Simulation summary

Calculations on La3Sn2O (Pnma, orthorhombic) with DFT (r2SCAN) yield an electrons per atom (filled shells, Sn 5p) of 3.0, a band centre from the Fermi level (filled shells, Sn 5p) of -0.98 eV, an electrons per atom (filled shells, O 2p) of 4.7 and a band centre from the Fermi level (filled shells, O 2p) of -4.44 eV.